{"formula": "AgIrVO6", "sg": "P-31c", "xc": "r2SCAN meta-GGA", "energy above hull [meV/atom]": 102, "cohesive energy [eV/atom]": 4.77, "states at Fermi level [per eV per atom]": 0.21, "unenhanced Sommerfeld coefficient [mJ/(mol K²)]": 4.50, "density [g/cm³]": 7.09, "formation energy with spin-orbit coupling [eV/atom]": -1.260}
{"formula": "Pd8AuAl2", "sg": "Immm", "xc": "r2SCAN meta-GGA", "energy above hull [meV/atom]": 31, "cohesive energy [eV/atom]": 4.42, "states at Fermi level [per eV per atom]": 0.38, "unenhanced Sommerfeld coefficient [mJ/(mol K²)]": 9.8, "density [g/cm³]": 10.92, "formation energy with spin-orbit coupling [eV/atom]": -0.471}